DFT results

1. WMoCr2Rh6 [Amm2]: r2SCAN meta-GGA volume of the unit cell 278.0 Å³, number of formula units Z 2
2. Ba2ZrSnO6 [Fm-3m]: RPBE volume of the unit cell 606.3 Å³, number of formula units Z 4
3. Ca3Mg3In2Ga [P-62m]: SOGGA cell volume V (Z = 1) 229.9 Å³, volume per atom 25.55 Å³
4. LaCuS2 [Pnma]: r2SCAN meta-GGA volume of the unit cell 374.3 Å³, number of formula units Z 4
5. Pd3Hg2S2 [R-3m]: r2SCAN meta-GGA volume of the conventional unit cell (hexagonal axes) 406.6 Å³, number of atoms in the cell 21, volume per atom 19.36 Å³
6. Zr5MoN6 [P-6m2]: r²SCAN+SOC volume of the unit cell 140.2 Å³, number of atoms in the cell 12
7. CoNiIn12 [I4/mmm]: MACE-MPA-0 (machine-learned potential) unit cell volume (Z = 2) 671.7 Å³
8. YPd2Sn [Fm-3m]: HSE06 hybrid DFT unit cell volume 307.9 Å³, number of formula units Z 4
9. Hf2CrSi2 [P4/mbm]: r2SCAN meta-GGA cell volume V 159.0 Å³, number of atoms in the cell 10, volume per atom 15.90 Å³
10. Hf2FePt [P4/mmm]: r2SCAN meta-GGA unit cell volume 68.24 Å³, number of formula units Z 1
11. CoMnP2O7 [P1]: r²SCAN+U unit cell volume (Z = 1) 122.5 Å³
12. HfTiS4 [P-4m2]: DFT (PBEsol) volume of the unit cell (6 atoms) 112.0 Å³
13. Lu5GaS9 [P-1]: r2SCAN meta-GGA cell volume (30 atoms) 717.6 Å³
14. PdRuGe [P63/mmc]: r2SCAN meta-GGA volume of the unit cell 85.78 Å³, number of formula units Z 2
15. L12 PtAu3 [Pm-3m]: HSE06 hybrid DFT unit cell volume (Z = 1) 67.62 Å³
16. Bi2ZnB2O7 [Pba2]: HSE06+D3 unit cell volume (48 atoms) 571.2 Å³
17. SnSrTi2O6 [Fm-3m]: r2SCAN meta-GGA conventional cell volume (Z = 4) 480.7 Å³, volume per atom 12.02 Å³
18. Al7Mo [Pm-3]: EAM (force field) unit cell volume 140.0 Å³, number of atoms in the cell 8
19. Na4TeO5 [P-1]: r2SCAN meta-GGA volume of the conventional unit cell (20 atoms) 242.6 Å³
20. LuZnPO [C2/m]: DFT (PBEsol) volume of the conventional unit cell 247.5 Å³, number of formula units Z 4
21. AlCu2InO4 [P2/m]: MACE-MPA-0 (machine-learned potential) cell volume V 98.18 Å³, number of atoms in the cell 8, volume per atom 12.27 Å³
22. CsPbLaO3 [P21/m]: r²SCAN+rVV10 unit-cell volume 250.7 Å³, number of formula units Z 2, volume per atom 20.89 Å³
23. InGa5As3Sb3 [P3m1]: r2SCAN meta-GGA unit-cell volume 321.3 Å³, number of formula units Z 1
24. La5FePb3 [P63/mcm]: DFT (PBE) unit-cell volume 573.1 Å³, number of formula units Z 2
25. Sc2CoAgSn2 [P21/m]: r²SCAN+rVV10 volume of the unit cell (Z = 2) 235.6 Å³
26. Li2BaSiSTeSe2 [Cm]: MACE-MPA-0 (machine-learned potential) cell volume 423.5 Å³, number of formula units Z 2
27. CuMnVO4 [Cmcm]: r²SCAN+U unit-cell volume 323.7 Å³, number of atoms in the cell 28
28. ZrCoSi2 [R-3m]: SG4 cell volume V (hexagonal axes) 170.6 Å³, number of formula units Z 3
29. AgScV2Te4 [Pmna]: r2SCAN meta-GGA volume of the unit cell (Z = 2) 396.8 Å³
30. Ta2NbP3 [Ima2]: DFT-LDA volume of the unit cell 413.1 Å³, number of formula units Z 4
31. ZrTi3Ge2 [I4mm]: vdW-DF3-opt2 volume of the conventional unit cell 202.9 Å³, number of atoms in the cell 12
32. Zr4AsN2S [P-6m2]: r2SCAN meta-GGA unit cell volume (8 atoms) 123.2 Å³